Formula; Symmetry; System; Functional; Unrelaxed formation energy [eV]; Change of net moment [μB]
tetragonal intermetallic LaIrIn5; P4/mmm; neutral vacant indium site, site 4i at 0 0.5 0.31, In-rich; r2SCAN; 1.87; 0.0